First-principles data

Compound; Space group; Functional; Result
Mo; Im-3m; PBEsol; "unit cell volume 30.73 Å³; number of atoms in the cell 2"
HgAsP; #24; r²SCAN; unit cell volume (12 atoms) 291.6 Å³
AlGaIn2S6; #146; MACE-MPA-0 (machine-learned potential); "unit cell volume (hexagonal axes) 611.1 Å³; number of atoms in the cell 30"
MnBaBr4; #141; r²SCAN+U+rVV10; "unit cell volume 917.5 Å³; number of atoms in the cell 24"
Al5Cu3Ni4MnTi; #160; r²SCAN; "unit cell volume (hexagonal axes) 520.4 Å³; number of formula units Z 3; volume per atom 12.39 Å³"
Al3Sc2La3O12; #230; r²SCAN; "unit cell volume (Z = 8) 2059 Å³; volume per atom 12.87 Å³"
Al4SSe5; C2/m; PBEsol; "unit cell volume 405.6 Å³; number of formula units Z 2; volume per atom 20.28 Å³"
Al2Ir2Ge; #164; MACE-MPA-0 (machine-learned potential); "unit cell volume 79.55 Å³; number of formula units Z 1"
Al6IrLa; #123; PET-MAD-S 1.6 (machine-learned potential); unit cell volume (Z = 1) 154.8 Å³
SnHfO4; #166; vdW-DF-cx; unit cell volume (hexagonal axes, Z = 3) 200.1 Å³
Pd5Tl2Se6; #164; PBEsol; "unit cell volume 266.6 Å³; number of formula units Z 1"
monoclinic NbAlO4; -; HSE06; "unit cell volume (Z = 4) 279.8 Å³; volume per atom 11.66 Å³"
GaIn2YN4; #6; PBEsol; "unit cell volume (8 atoms) 118.9 Å³; volume per atom 14.87 Å³"
Ca2BeN2; Ibam; r²SCAN; unit cell volume (20 atoms) 244.0 Å³
Co2TiZrGe2; #8; HSE06; "unit cell volume 173.7 Å³; number of atoms in the cell 12; volume per atom 14.47 Å³"
MgGaN; P4/nmm; PBEsol; "unit cell volume 74.92 Å³; number of atoms in the cell 6"